Crystal & Space group & System & Method & Remark & Result \\
\hline
NaSi2N3 & Cmc21 & - & HSE06 hybrid DFT & - & computed lowest direct bandgap 5.83 eV \\
amorphous Y2O3 & - & As on Y's site & HSE06 hybrid DFT & this method missed its lab check; a learned potential made the glass & trap level σ over sites (vertical transition +1 → +2, energies from E$_v$) 0.53 eV; trap level σ over sites (vertical transition +1 → 0, energies from E$_v$) 0.56 eV; trap level σ over sites (vertical transition -1 → 0, energies from E$_v$) 0.24 eV \\
BaTi(AsO$_4$)$_2$ & C2/m & - & GW (G0W0 from r²SCAN) & - & computed lowest direct bandgap 5.25 eV; quasi-particle pole strength at the valence band top 0.75; Z(CBM) 0.75; bandgap calculated with spin–orbit coupling (SOC) 5.17 eV; computed minimum direct band gap with spin-orbit coupling 5.25 eV \\
Ba$_2$Mg$_3$F$_{10}$ & C2/m & F interstitial ($\mathrm{F_{i}}$), under the most favorable growth conditions for the defect & r²SCAN with HSE06 band edges & - & E$_{form}$ (E$_F$ at midgap) -0.65 eV \\
hexagonal barium aluminate & P6$_3$ & - & r2SCAN meta-GGA & signs depend on the cell's orientation & SHG tensor component d$_{33}$ -0.02 pm/V; SHG tensor component d$_{31}$ 0.00 pm/V \\
CaZn$_2$P$_2$ & P$\bar{3}$m1 & - & HSE06 + SOC & - & ratio of a-axis electrical conductivity to relaxation time at 900 K without doping 0.0013 ×10¹⁸ per Ω m s; intrinsic electrical conductivity in the c direction divided by the relaxation time at 900 K 0.00048 ×10¹⁸ per Ω m s \\
Tm$_6$UO$_{12}$ & R$\bar{3}$ & for T = 600 K & r2SCAN meta-GGA & - & lattice thermal conductivity along the a axis within a single 100 nm grain 1.9 W/(m K); lattice contribution to the thermal conductivity along b within one grain of size 100 nm 1.9 W/(m K); lattice thermal conductivity along the c axis within a single 100 nm grain 2.5 W/(m K) \\
SrLaAgZn & P4mm & - & r2SCAN meta-GGA & - & imaginary dielectric function ε$_2$ (interband only) at 0.5 eV 86; imaginary dielectric function ε$_2$ (interband only) at 0.75 eV 49; imaginary dielectric function ε$_2$ (interband only) at 1 eV 35; imaginary dielectric function ε$_2$ (interband only) at 1.25 eV 26; imaginary dielectric function ε$_2$ (interband only) at 1.5 eV 19; imaginary dielectric function ε$_2$ (interband only) at 2 eV 11 \\
ZrSiSe/GaS monolayer junction & - & - & r²SCAN+rVV10 & - & energy per unit area to separate the interface into unrelaxed slabs 0.244 J m⁻²; out-of-plane spacing between the 2D layer and the electrode 3.43 Å; contact work function 4.891 eV; vacuum-level shift ΔE$_{vac}$ upon sheet adsorption -0.009 eV \\
BaZnPF & P4/nmm & - & HSE06 with spin-orbit coupling where it matters, at 300 K & - & m*$_{DOS}$,e (HSE06) 0.39 mₑ \\
3R-silver cobalt oxide & - & temperature: 300, grain: 50, mass of: O, mass: 48.0 & Boltzmann equation in r²SCAN+U, with O's mass set to 48 & - & directionally averaged κ$_L$ (300 K, 50 nm grains, r²SCAN+U phonon BTE, one element's mass modified) 23.05 W/(m K) \\
wurtz-stannite Ag$_2$CdSiS$_4$ & - & S monovacancy ($\mathrm{V_{S}}$), Wyckoff position 2a at (0, 0.39, 0.87), chemical potentials most favourable to the defect & r²SCAN with HSE06 band edges & - & ΔE$_f$(q = +2) with the Fermi energy at the VBM 0.74 eV; ΔE$_f$(q = +1) with the Fermi energy at the VBM 1.81 eV; ΔE$_f$(q = 0) with the Fermi energy at the VBM 1.78 eV; ΔE$_f$(q = -1) with the Fermi energy at the VBM 3.60 eV; ΔE$_f$(q = -2) with the Fermi energy at the VBM 5.72 eV \\